{"compound": "Al3PN2", "space_group": "Cmc2_1, orthorhombic", "method": "GGA-PBEsol", "unit cell volume (Z = 4) [Å³]": 312.0, "volume per atom [Å³]": 13.00}